DFT results

Task: estimate the DFT (r2SCAN) result for Sc2HfNbO (P4/mmm).
Answer: mean Bader charge (Sc) 1.32 e, mean Bader charge (Hf) 0.58 e, mean Bader charge (Nb) -1.67 e and mean Bader charge (O) -1.54 e

Q: What does DFT (r2SCAN) give for NbCoNiPt (Pmmm)?
A: The mean Bader charge (Nb) is 1.40 e, the mean Bader charge (Co) is -0.08 e, the mean Bader charge (Ni) is -0.20 e and the mean Bader charge (Pt) is -1.12 e.

Task: estimate the DFT (r2SCAN) result for Ti₃Mo₂Ga (Cmmm).
Answer: mean Bader charge (Ti) 1.13 e, mean Bader charge (Mo) -1.13 e and mean Bader charge (Ga) -1.12 e

Task: estimate the DFT (r2SCAN) result for ScZr (Pmmn).
Answer: mean Bader charge (Sc) 1.00 e and mean Bader charge (Zr) -1.00 e

Task: estimate the DFT (r2SCAN) result for Mg3Ir2In3 (P-62m).
Answer: mean Bader charge (Mg) 1.59 e, mean Bader charge (Ir) -2.09 e and mean Bader charge (In) -0.20 e

Task: estimate the DFT (r2SCAN) result for Cu₂InAlS₄ (I-42m).
Answer: mean Bader charge (Cu) 0.52 e, mean Bader charge (In) 1.34 e, mean Bader charge (Al) 2.33 e and mean Bader charge (S) -1.18 e

Task: estimate the DFT (r2SCAN) result for LiGaRh₄O₈ (F-43m).
Answer: mean Bader charge (Li) 0.90 e, mean Bader charge (Ga) 1.91 e, mean Bader charge (Rh) 1.36 e and mean Bader charge (O) -1.03 e

Task: estimate the DFT (r2SCAN) result for Y2Si4CN6 (P21/c).
Answer: mean Bader charge (Y) 2.14 e, mean Bader charge (Si) 3.10 e, mean Bader charge (C) -2.94 e and mean Bader charge (N) -2.29 e

Q: What does DFT (r2SCAN) give for Ti₂PtCu (P4/mmm)?
A: The mean Bader charge (Ti) is 1.25 e, the mean Bader charge (Pt) is -1.84 e and the mean Bader charge (Cu) is -0.66 e.

Task: estimate the DFT (r2SCAN) result for Sr₂Ni₃GaGe₄ (P-4m2).
Answer: mean Bader charge (Sr) 1.35 e, mean Bader charge (Ni) -0.39 e, mean Bader charge (Ga) 0.12 e and mean Bader charge (Ge) -0.41 e

Task: estimate the DFT (r2SCAN) result for Ca5Mg (P4/mmm).
Answer: mean Bader charge (Ca) 0.39 e and mean Bader charge (Mg) -1.94 e

Q: What does r²SCAN+U give for BaMn₂Fe₄O₁₁ (Cc)?
A: The mean Bader charge (Ba) is 1.61 e, the mean Bader charge (Mn) is 2.00 e, the mean Bader charge (Fe) is 1.90 e and the mean Bader charge (O) is -1.20 e.

Task: estimate the DFT (r2SCAN) result for Fr₂K₄Zn₂O₅ (C2/m).
Answer: mean Bader charge (Fr) 0.79 e, mean Bader charge (K) 0.80 e, mean Bader charge (Zn) 1.06 e and mean Bader charge (O) -1.38 e

Task: estimate the DFT (r2SCAN) result for RbHgRhF₆ (P312).
Answer: mean Bader charge (Rb) 0.94 e, mean Bader charge (Hg) 1.29 e, mean Bader charge (Rh) 1.69 e and mean Bader charge (F) -0.65 e

Q: What does DFT (r2SCAN) give for Li2GeSiS4 (Pmn21)?
A: The mean Bader charge (Li) is 0.89 e, the mean Bader charge (Ge) is 0.92 e, the mean Bader charge (Si) is 2.68 e and the mean Bader charge (S) is -1.35 e.

Task: estimate the DFT (r2SCAN) result for NaMnPaS4 (Imma).
Answer: mean Bader charge (Na) 0.86 e, mean Bader charge (Mn) 1.30 e, mean Bader charge (Pa) 2.36 e and mean Bader charge (S) -1.13 e

Q: What does DFT (r2SCAN) give for LaAu₂Al₃ (C2/m)?
A: The mean Bader charge (La) is 1.58 e, the mean Bader charge (Au) is -2.76 e and the mean Bader charge (Al) is 1.31 e.

Q: What does r²SCAN+rVV10 give for TlTaOBr₂Cl₂ (C2)?
A: The mean Bader charge (Tl) is 0.74 e, the mean Bader charge (Ta) is 2.69 e, the mean Bader charge (O) is -1.16 e, the mean Bader charge (Br) is -0.54 e and the mean Bader charge (Cl) is -0.60 e.

Task: estimate the r²SCAN+rVV10 result for Rb3AcPu2S6 (C2/m).
Answer: mean Bader charge (Rb) 0.80 e, mean Bader charge (Ac) 2.05 e, mean Bader charge (Pu) 1.84 e and mean Bader charge (S) -1.35 e

Task: estimate the r²SCAN+rVV10 result for RbKCaCl₄ (I4mm).
Answer: mean Bader charge (Rb) 0.88 e, mean Bader charge (K) 0.89 e, mean Bader charge (Ca) 1.57 e and mean Bader charge (Cl) -0.84 e

Task: estimate the DFT (r2SCAN) result for Mg₆GaSi₂ (Immm).
Answer: mean Bader charge (Mg) 1.39 e, mean Bader charge (Ga) -3.07 e and mean Bader charge (Si) -2.62 e

Task: estimate the DFT (r2SCAN) result for SrYbZn₂O₂S₂ (P3m1).
Answer: mean Bader charge (Sr) 1.55 e, mean Bader charge (Yb) 1.63 e, mean Bader charge (Zn) 1.01 e, mean Bader charge (O) -1.42 e and mean Bader charge (S) -1.19 e

Q: What does r²SCAN+rVV10 give for Ba₂Ag₃InSb₄ (P-4m2)?
A: The mean Bader charge (Ba) is 1.34 e, the mean Bader charge (Ag) is -0.24 e, the mean Bader charge (In) is 0.25 e and the mean Bader charge (Sb) is -0.55 e.

Task: estimate the DFT (r2SCAN) result for CaNiAl₃ (I4mm).
Answer: mean Bader charge (Ca) 1.36 e, mean Bader charge (Ni) -2.72 e and mean Bader charge (Al) 0.45 e